Calculations on Rb6PtTe2 [Immm] with r2SCAN+rVV10 yield a volume of the unit cell (Z = 2) of 839.0 Å³ and a volume per atom of 46.61 Å³.

Calculations on LiBiO2 [R-3m] with DFT (PBE) yield a conventional cell volume (hexagonal axes) of 165.6 Å³ and a number of atoms in the cell of 12.

With PET-OMat-S (machine-learned potential), we obtain for In3Al2N2P3 [R3m] a unit cell volume (hexagonal axes, Z = 3) of 593.4 Å³ and a volume per atom of 19.78 Å³.

With Stillinger-Weber (force field), we obtain for Cd5S4Se [I-4m2] a volume of the conventional unit cell of 507.7 Å³ and a number of formula units Z of 2.

With rVV10, we obtain for Ta3CuZn2 [P4/mmm] a cell volume of 95.46 Å³ and a number of formula units Z of 1.

With r2SCAN meta-GGA, we obtain for IrRuPt8Ni2Si8 [Pm] a volume of the unit cell of 285.8 Å³, a number of formula units Z of 1 and a volume per atom of 14.29 Å³.

With DFT (PBEsol), we obtain for Y3In2Ga2AlN8 [C222] a volume of the conventional unit cell (32 atoms) of 389.6 Å³.

Calculations on wolframite-type scandium tantalate [P2/c] with PET-OMat-S+D3(BJ) (machine-learned potential) yield a unit-cell volume of 141.0 Å³ and a number of formula units Z of 2.

With r2SCAN meta-GGA, we obtain for wurtzite CdTe [P63mc] a conventional cell volume of 139.9 Å³ and a number of atoms in the cell of 4.

With TM, we obtain for Zn3Ir [I4/mmm] a unit cell volume (Z = 2) of 107.2 Å³ and a volume per atom of 13.40 Å³.

Calculations on Rb3K3OS2 [Fmm2] with HSE06 hybrid DFT yield a unit cell volume of 1071 Å³, a number of atoms in the cell of 36 and a volume per atom of 29.76 Å³.

With rev-vdW-DF2, we obtain for GeSb4S7 [P-3m1] a unit-cell volume of 282.3 Å³ and a number of atoms in the cell of 12.